Simulation summary

With r²SCAN+rVV10, we obtain for non-crystalline Si81N19 (2.413 g/cm3) (remark: a learned potential made the glass) a Young's modulus of 135.213 GPa, a mean coordination of 3.787, a mean bond length of 2.189 Å, a formation energy of -0.106 eV/atom and a pressure of -1.463 GPa. With DFT (r2SCAN), we obtain for RbMgInCl6 [P312] a lowest optical phonon at the zone centre (negative if imaginary) of 60.74 cm⁻¹, a mean electronic relative permittivity of 2.533, a long-wavelength refractive index (mean over directions) of 1.591 and a birefringence (extraordinary less ordinary index) of -0.086. Calculations on PdCrO2 delafossite with BEEF-vdW, Reuss's bound, as under hydrostatic pressure yield a bulk modulus of 149 GPa. Calculations on CrTaMoO6 [C2/c] with r²SCAN+U yield an electron mass (at 20° from the normal to the ab plane) of 1.3 m_e, an electron mass (at 20° from a) of 5.6 m_e and an electron mass (along b) of 10 m_e. Calculations on Sr4AuIn3 [Pmm2] with DFT (PBEsol) (remark: doubtful: it relaxed to a cell whose proportions differ from the given one's by over 8%) yield a bulk modulus of 30 GPa. With hybrid DFT (HSE06), we obtain for the (01-18) ordered Hg0.5Cd0.5Te surface [R3m] (CdTe (out of HgCdTe2) termination above HgCdTe2, from the bulk band edges) a surface electron affinity of 5.07 eV. Calculations on O_i in Li5AlO4 (pentalithium aluminate) [Pbca] (defect formation energy minimized over growth conditions) with r²SCAN with HSE06 band edges yield a formation energy with Fermi level in mid gap of 1.98 eV. With DFT (r2SCAN), we obtain for CsSmW2O8 [P-3m1] a nearest neighbours (W–O) of 1.74 Å, a nearest neighbours (Sm–O) of 2.31 Å and a nearest neighbours (Cs–O) of 3.27 Å. Calculations on Y4Au5In [P4/mmm] with DFT (r2SCAN) yield a states at the Fermi level per eV per atom of its element (Y 4d) of 0.71, a states at the Fermi level per eV per atom of its element (Au 5d) of 0.088, a states at the Fermi level per eV per atom of its element (In 5s) of 0.094 and a states at the Fermi level per eV per atom of its element (In 5p) of 0.61. With r²SCAN with HSE06 band edges, we obtain for S_N in Ba3NF3 [P2_1/m] (remark: further charges may be stable) a transition level above valence band (+1/0) of 2.26 eV and a transition level below conduction band (+1/0) of 0.01 eV. With DFT (r2SCAN), we obtain for BiSc4N2S [P-6m2] a mean Bader charge (Bi) of -1.00 e, a mean Bader charge (Sc) of 1.64 e, a mean Bader charge (N) of -2.05 e and a mean Bader charge (S) of -1.45 e. Calculations on MgCo4Si6 [I-42m] with DFT (r2SCAN) yield a unscreened plasma energy of free electrons of 3.05 eV, a least unscreened plasma energy over polarisations of 1.79 eV, a lowest plasmon of 20.46 eV, a sunlight absorbed by an opaque piece of 56 %, a daylight through a 10 nm film of 30 % and a width of hyperbolic range of 0.00 eV.